Calculated properties

At the SevenNet-l3i5 (machine-learned potential) level, GaInZn3O6 (R3m, no. 160) shows a volume of the unit cell (hexagonal axes, 33 atoms) of 405.5 Å³ and a volume per atom of 12.29 Å³.